{"compound": "spinel Ge2N4Si", "system": "-2.25% equibiaxial strain in (001)", "method": "PBEsol", "remark": "without LO-TO splitting", "highest zone-center phonon frequency [cm⁻¹]": 893}
{"compound": "trigonal ordered In0.5Ga0.5As0.75Sb0.25", "space_group": "P3m1", "system": "uniaxial strain ∥ [1-100]: +1.6%, transverse dimensions constant", "method": "PET-OMAD-S (machine-learned potential)", "remark": "without LO-TO splitting", "highest zone-center phonon frequency [cm⁻¹]": 237}